Calculated properties

According to r2SCAN+rVV10, Ca4La2Bi3O2 (I4/mmm) has a plasma frequency of 2.17 eV, a rms Fermi velocity of 4.21 ×10⁵ m/s, a resistivity times mean free path of 46.4 ×10⁻¹⁶ Ω m², a lowest plasma frequency of 0.13 eV, a highest plasma frequency of 2.66 eV and a resistivity times mean free path along best axis of 31.0 ×10⁻¹⁶ Ω m².